At the GGA-PBE level, BaRh4B4 (#86) shows a cell volume (18 atoms) of 239.9 Å³.